{"compound": "Nb7P4", "space_group": "C2/m, #12", "method": "DFT-r2SCAN", "product of resistivity and electron mean free path along the least favourable axis [×10⁻¹⁶ Ω m²]": 24.5}
{"compound": "MgPd6Zr", "space_group": "P4/mmm, #123", "method": "DFT-r2SCAN", "product of resistivity and electron mean free path along the least favourable axis [×10⁻¹⁶ Ω m²]": 15.0}
{"compound": "MoRuZn", "space_group": "I4mm", "method": "DFT-r2SCAN", "product of resistivity and electron mean free path along the least favourable axis [×10⁻¹⁶ Ω m²]": 20.6}
{"compound": "NSc2", "space_group": "P63mc, #186", "method": "DFT-r2SCAN", "product of resistivity and electron mean free path along the least favourable axis [×10⁻¹⁶ Ω m²]": 886}
{"compound": "In4IrRhSc2", "space_group": "Amm2, #38", "method": "DFT-r2SCAN", "product of resistivity and electron mean free path along the least favourable axis [×10⁻¹⁶ Ω m²]": 17.3}
{"compound": "Ga2Ni5Zn", "space_group": "Cmmm, #65", "method": "DFT-r2SCAN", "product of resistivity and electron mean free path along the least favourable axis [×10⁻¹⁶ Ω m²]": 30.6}
{"compound": "Cs3RbMn2Cl9", "space_group": "P-3m1", "method": "r²SCAN+U+rVV10", "product of resistivity and electron mean free path along the least favourable axis [×10⁻¹⁶ Ω m²]": 527, "transport spin polarisation [%]": 100}
{"compound": "Al2NbZr", "space_group": "Pnma, #62", "method": "DFT-r2SCAN", "product of resistivity and electron mean free path along the least favourable axis [×10⁻¹⁶ Ω m²]": 40.0}
{"compound": "Al2Pt4ThTi", "space_group": "R-3m, #166", "method": "DFT-r2SCAN", "product of resistivity and electron mean free path along the least favourable axis [×10⁻¹⁶ Ω m²]": 71.9}
{"compound": "Gd5Pb3", "space_group": "P63/mcm, #193", "method": "DFT-r2SCAN", "product of resistivity and electron mean free path along the least favourable axis [×10⁻¹⁶ Ω m²]": 161, "transport spin polarisation [%]": 65}
{"compound": "AlCu2Ti", "space_group": "P63/mmc, #194", "method": "DFT-r2SCAN", "product of resistivity and electron mean free path along the least favourable axis [×10⁻¹⁶ Ω m²]": 21.5}
{"compound": "NiPd14Ga", "space_group": "Amm2", "method": "DFT-r2SCAN", "product of resistivity and electron mean free path along the least favourable axis [×10⁻¹⁶ Ω m²]": 17.4, "transport spin polarisation [%]": 15}